First-principles data

According to DFT-r2SCAN, La4Co3C5 (C2/m) has an incompressibility of 92 GPa.
At the r2SCAN+rVV10 shifted to the HSE06 gap level, C12H34Gd2N2O26P4 (P-1) shows a zero-frequency electronic refractive index of 1.59, a high-frequency dielectric constant of 2.53, a n(589 nm) of 1.60, a long-wavelength birefringence of 0.048, a birefringence at a wavelength of 589 nm of 0.051 and a V_d of 65.
At the rVV10 level, Zr2PtS2Se4 (P3m1) (remark: without LO-TO splitting) shows a highest-frequency Γ mode without LO–TO splitting of 299 cm^-1.
At the MACE-MPA-0 (machine-learned potential) level, Sn7Se4Te3 (R3m) shows a min. optical phonon freq. at Γ (imag. as negative) of 13.09 cm^-1.
According to r2SCAN+rVV10, the (021) facet of Tm3S4 (Cmmm) has an E_vac − E_F of 3.18 eV.
According to DFT-r2SCAN, B substituting for C (site 5 of 8) in Zr3Si5C8 (P3m1) (1 in 24) has a net spin magnetic moment per cell of 1 μB and a maximum spin magnetic moment on a single atom of 0.334 μB.
At the SOGGA level, CsScCdS3 (Cmcm) shows a photon energy at which the absorption coefficient reaches 10 μm⁻¹ of 2.671 eV, a R at 589 nm of 24.88 %, a n(589 nm) of 2.986, an extinction coefficient κ (λ = 589 nm) of 0.111, a n(193 nm) of 1.894 and an extinction coefficient κ (λ = 193 nm) of 1.466.
At the DFT-HSE06 level, Y2SnSe4 (Cmc21) shows a calculated E_g of 1.68 eV.